Computed values

According to r2SCAN+rVV10, Na2TlScBr6 (R3, No. 146) has an occupation n_6s per Tl atom of 2.0, a VBM-referenced center of mass of the occupied Tl 6s partial DOS of -3.30 eV, an occupation n_6p per Tl atom of 0.8, an occupation n_3d per Sc atom of 1.5, an occupation n_4p per Br atom of 5.5 and a VBM-referenced center of mass of the occupied Br 4p partial DOS of -1.67 eV. At the HSE06 level, NiCu (P-6m2, No. 187) (using the PdCu cell parameters) shows a calculated E_gap of 0.00 eV. At the r2SCAN+U level, a random mixed crystal of BaZr0.5Mo0.5O3 (P4/mmm, No. 123) shows a heat of formation of -3.16 eV atom⁻¹. At the r2SCAN level, Sc3Ni2Au (P4/mmm, No. 123) shows a zz component of the Ni electric-field-gradient tensor in its principal axis system of 0.08 ×10²¹ V/m², an EFG asymmetry parameter η at the Ni site of 0.00, a Ni quadrupolar coupling constant C_Q (absolute value) of 0.303 MHz and a highest nuclear quadrupole resonance frequency of nickel of 0.152 MHz.